rev-vdW-DF2 run on Nb2WCo4Ag intermetallic [Pmmm], in the unit cell of Nb2WCo4Ni finished: electronic DOS in a window of about ±0.2 eV centered on the Fermi energy = 0.874 states/eV per atom